First-principles data

Pd2ZrAl in No. 166 / DFT (r2SCAN) / spectral reflectance R(λ) at 450 nm 38 % / spectral reflectance R(λ) at 550 nm 40 % / spectral reflectance R(λ) at 633 nm 42 % / spectral reflectance R(λ) at 650 nm 43 %